Computed values

* ordered In2Se2.5S0.5 [I-4m2], Cu interstitial (Cu(i)): r²SCAN+rVV10 volume change on inserting one Cu atom -9.7 Å^3, change in total cell magnetisation on addition of one copper atom 0.00 μB
* CaY2In9 [P4/mmm]: DFT-r2SCAN elastic stiffness C11 85.8 GPa, elastic stiffness C12 38.2 GPa, elastic stiffness C13 37.4 GPa, elastic stiffness C33 84.9 GPa, elastic stiffness C44 29.0 GPa, elastic stiffness C66 29.9 GPa
* Y5HfSb6 [C2/m]: r²SCAN+rVV10 enthalpy of formation -1.25 eV per atom
* Ho2Fe2O7 [Fd-3m]: r²SCAN+U D(EF) 0.17 per eV per atom
* Na3CuCl6 [R-3m]: r²SCAN+rVV10 shifted to the HSE06 gap long-wavelength limit of the optical refractive index n∞ 2.22, high-frequency dielectric constant 4.93, long-wavelength refractive-index anisotropy 0.366, birefringence at a wavelength of 589 nm 1.484, direct optical absorption onset E_onset at 1 μm⁻¹ 1.58 eV
* Zr3Ag4Zn2 [Cccm]: DFT-r2SCAN cell volume per atom 17.9 Å3/atom
* PdCuAl2 [P4/mmm]: DFT-HSE06 C13 133.1 GPa, C33 177.0 GPa, C44 100.5 GPa, ν (Hill average) 0.335, polycrystalline longitudinal sound velocity 5.684 km/s, polycrystalline transverse sound velocity 2.834 km/s
* MgZn3Se4 [P-43m]: r²SCAN shifted to the HSE06 gap α_dir(589 nm) 0.00 per μm, ideal solar cell efficiency for a 0.5 μm thick absorber with direct absorption only 9.2 %